{"formula": "Ba7Cd2Zn4Hf4O21", "sg": "C2/m", "xc": "a fit to the RPA's screening (on r2SCAN's bands)", "range-separation parameter of the model dielectric function [Å⁻¹]": 1.37}